First-principles data

Q: What does r2SCAN give for monoclinic B4Ba5F2O10 [No. 15]?
A: The unit cell volume (84 atoms) is 1264 Å³.

Q: What does r2SCAN give for normal spinel dimagnesium titanate?
A: The volume of the conventional unit cell (Z = 8) is 586.7 Å³.

Task: estimate the LDA result for dhcp copper.
Answer: volume of the unit cell 43.56 Å³ and number of atoms in the cell 4

Q: What does PBE give for 2H-carborundum [No. 186]?
A: The cell volume V is 41.99 Å³ and the number of atoms in the cell is 4.

Q: What does MACE-MPA-0 (machine-learned potential) give for orthorhombic HfNb2MnP2 (hafnium niobium manganese phosphide) [No. 31]?
A: The volume of the unit cell is 181.5 Å³, the number of formula units Z is 2 and the volume per atom is 15.12 Å³.

Q: What does rVV10 give for tetragonal MgC2 (magnesium dicarbide) [No. 136]?
A: The unit cell volume (Z = 2) is 77.47 Å³ and the volume per atom is 12.91 Å³.

Q: What does SevenNet-l3i5 (machine-learned potential) give for tetragonal InGaN2 (indium gallium nitride) [No. 115]?
A: The conventional cell volume is 55.29 Å³ and the number of atoms in the cell is 4.

Q: What does LDA give for orthorhombic PbGe3 (lead germanide) [No. 63]?
A: The volume of the conventional unit cell (Z = 4) is 430.7 Å³.

Q: What does PBEsol give for LaInCuTeSe2 [Pm]?
A: The volume of the conventional unit cell (Z = 2) is 329.3 Å³.

Task: estimate the optB88-vdW result for tetragonal Sr2ZnN2 (strontium zinc nitride) [No. 139].
Answer: unit-cell volume 193.4 Å³ and number of atoms in the cell 10

Q: What does PBE+U+D3(BJ) give for HfTiO4 [I41md]?
A: The volume of the unit cell (24 atoms) is 279.0 Å³.

Task: estimate the AM05 result for trigonal BiLaLi3P [No. 156].
Answer: conventional cell volume 124.3 Å³ and number of formula units Z 1

Task: estimate the HSE06 result for monoclinic Ni4Au intermetallic [No. 12] (remark: doubtful: the cell isn't fully relaxed).
Answer: volume of the conventional unit cell (10 atoms) 130.0 Å³ and volume per atom 13.00 Å³

Q: What does HSE06 give for chalcopyrite AgGaS2 [I-42d]?
A: The volume of the unit cell (Z = 4) is 347.3 Å³.

Task: estimate the r2SCAN result for CsLaZnTe3 [Cmcm].
Answer: unit cell volume (Z = 4) 953.3 Å³ and volume per atom 39.72 Å³

Task: estimate the r2SCAN result for TiNbWAl [Cmm2].
Answer: volume of the unit cell (Z = 2) 131.7 Å³

Q: What does PET-MAD-S 1.6 (machine-learned potential) give for Hf3Ti2In3 [Immm]?
A: The volume of the unit cell (16 atoms) is 326.5 Å³.

Q: What does vdW-DF-C09 give for SrLa2O4 [C2/m]?
A: The unit-cell volume (28 atoms) is 489.8 Å³.

Q: What does PBEsol give for rhombohedral Ag3CuGe4P4S4 [No. 160]?
A: The cell volume (hexagonal axes, 48 atoms) is 982.5 Å³ and the volume per atom is 20.47 Å³.

Task: estimate the r²SCAN+U result for TlCa2MnO5 [Ima2].
Answer: unit-cell volume 456.8 Å³ and number of formula units Z 4

Q: What does r2SCAN give for cubic thulium dihydride?
A: The volume of the conventional unit cell is 129.4 Å³ and the number of atoms in the cell is 12.

Q: What does HSE12 give for hexagonal YbAgGe (ytterbium silver germanide) [No. 189]?
A: The cell volume V (Z = 3) is 196.0 Å³.

Q: What does PBE give for monoclinic HfO6Si2 [No. 5]?
A: The unit-cell volume (18 atoms) is 291.6 Å³.

Q: What does r2SCAN give for trigonal C2SiV [No. 156]?
A: The volume of the conventional unit cell (8 atoms) is 87.13 Å³ and the volume per atom is 10.89 Å³.

Task: estimate the PET-MAD-S 1.6 (machine-learned potential) result for monoclinic Ba2HfZrSb4 (barium hafnium zirconium antimonide) [No. 10].
Answer: cell volume V (8 atoms) 259.1 Å³ and volume per atom 32.38 Å³

Task: estimate the r2SCAN result for rhombohedral Mg4Pd3Cu intermetallic [No. 166].
Answer: unit-cell volume (hexagonal axes) 375.1 Å³ and number of formula units Z 3

Task: estimate the MACE-MPA-0 (machine-learned potential) result for NaAuSnSe2 [P2/c].
Answer: unit cell volume (Z = 2) 282.9 Å³

Q: What does PBEsol give for trigonal CrKO8S2 [No. 147]?
A: The unit cell volume (Z = 1) is 158.3 Å³.

Q: What does PBEsol give for Nb3W3Co6Pt [Cm]?
A: The unit cell volume (Z = 2) is 344.7 Å³.

Q: What does r2SCAN give for trigonal SnSi3 (tin silicide) [No. 147]?
A: The cell volume is 1882 Å³ and the number of formula units Z is 20.

Task: estimate the r2SCAN result for tetragonal LiInSe2 (LISe) [No. 141].
Answer: unit cell volume 350.9 Å³ and number of atoms in the cell 16

Task: estimate the PBE result for Ag5NCl2 [R-3m].
Answer: volume of the conventional unit cell (hexagonal axes) 489.5 Å³ and number of formula units Z 3